Calculated properties

1. LiOH·2H2O (P4mm): r2SCAN+rVV10 volume of the conventional unit cell (9 atoms) 73.26 Å³
2. Co2CaB2N (I4/mmm, No. 139): HSE06 (remark: doubtful: the cell isn't fully relaxed) conventional cell volume 131.0 Å³, number of atoms in the cell 12, volume per atom 10.91 Å³
3. Ni2CoLuB2 (P6/mmm, No. 191): r²SCAN unit-cell volume 190.4 Å³, number of atoms in the cell 18, volume per atom 10.58 Å³
4. Sb4AsTe4Br (Cm): MACE-MPA-0+D3(BJ) (machine-learned potential) volume of the conventional unit cell (20 atoms) 611.2 Å³
5. NF3·3HF (P1): r2SCAN+rVV10 unit cell volume (10 atoms) 107.3 Å³
6. PdRhP (P4/nmm, No. 129): LDA unit-cell volume 82.96 Å³, number of atoms in the cell 6
7. K2S (Fm-3m): revPBE+D3 unit cell volume 398.8 Å³, number of atoms in the cell 12
8. HfSr2S4 (Pbam, No. 55): r²SCAN unit-cell volume (Z = 2) 349.8 Å³
9. TiFe2NiO6 (R3, No. 146): r2SCAN+U unit cell volume (hexagonal axes) 304.2 Å³, number of formula units Z 3, volume per atom 10.14 Å³
10. AlGa2As3 (Cm, No. 8): PBEsol conventional cell volume 546.5 Å³, number of formula units Z 4
11. MoLuO3 (Immm, No. 71): r²SCAN unit cell volume (Z = 4) 254.4 Å³
12. ZnTe (R3m, No. 160): SevenNet-l3i5 (machine-learned potential) conventional cell volume (hexagonal axes, Z = 3) 177.5 Å³
13. CdGaAlTe4 (I-4): r²SCAN unit cell volume (Z = 2) 457.2 Å³
14. TiLaO3F (Cmc21, No. 36): r²SCAN volume of the conventional unit cell 306.2 Å³, number of formula units Z 4, volume per atom 12.76 Å³
15. WZr5 (C2/m, No. 12): MACE-MPA-0 (machine-learned potential) unit cell volume (12 atoms) 264.6 Å³
16. TiKF5 (C2221, No. 20): PBE cell volume V (Z = 4) 486.4 Å³
17. In2Ca3 (C2/c, No. 15): r²SCAN cell volume 624.2 Å³, number of atoms in the cell 20, volume per atom 31.21 Å³
18. hcp Co (P63/mmc): OFR2 volume of the unit cell (2 atoms) 20.80 Å³
19. B19 WIr (Pmma): PBEsol volume of the unit cell (4 atoms) 58.84 Å³
20. MgSc2Sn (P4/mmm): LAK conventional cell volume (4 atoms) 91.51 Å³
21. YNaSe2 (R-3m, No. 166): r²SCAN unit-cell volume (hexagonal axes, 12 atoms) 307.1 Å³
22. V3NbO8 (Amm2, No. 38): r2SCAN+U volume of the unit cell (24 atoms) 252.0 Å³
23. NiS6F2 (P-1): rev-vdW-DF2 unit cell volume 167.6 Å³, number of atoms in the cell 9, volume per atom 18.62 Å³
24. SnZrTe4 (P-3m1, No. 164): vdW-DF-C09 cell volume V 184.0 Å³, number of formula units Z 1
25. InHg2CuS4 (Pmn21, No. 31): MACE-MPA-0+D3(BJ) (machine-learned potential) conventional cell volume (Z = 2) 374.8 Å³, volume per atom 23.43 Å³
26. CdCu2Zr (Fm-3m, No. 225): r²SCAN unit cell volume (16 atoms) 256.2 Å³, volume per atom 16.01 Å³
27. Ti3Mn2N5 (R-3m, No. 166): r²SCAN volume of the conventional unit cell (hexagonal axes) 296.4 Å³, number of formula units Z 3
28. petedunnite (CaZnSi2O6) (C2/c): r²SCAN unit cell volume (Z = 4) 444.0 Å³
29. AcLaLi4K2As4 (C2/m, No. 12): HSE06 unit-cell volume 608.2 Å³, number of atoms in the cell 24, volume per atom 25.34 Å³
30. Nb3Zr (Fm-3m, No. 225): TPSS cell volume 301.4 Å³, number of formula units Z 4
31. Ag2RbSbS4 (P3221, No. 154): optB86b-vdW unit cell volume (24 atoms) 633.8 Å³
32. In5Ni6Mg (C2/m, No. 12): SevenNet-l3i5 (machine-learned potential) unit cell volume (24 atoms) 368.1 Å³